{"compound": "IrMo₂Ni", "space_group": "Pmmm", "method": "MACE-MPA-0 (machine-learned potential)", "unit cell volume [Å³]": 56.10, "number of formula units Z": 1}
{"compound": "ClNTh", "space_group": "P4/nmm", "method": "GGA-PBEsol", "unit cell volume [Å³]": 112.7, "number of formula units Z": 2}
{"compound": "ScRhSi2", "space_group": "Pnma", "method": "GGA-PBE", "unit cell volume [Å³]": 245.0, "number of atoms in the cell": 16}
{"compound": "As₄PSn₅", "space_group": "I4/mmm", "method": "PET-MAD-S 1.6 (machine-learned potential)", "unit cell volume [Å³]": 468.4, "number of formula units Z": 2, "volume per atom [Å³]": 23.42}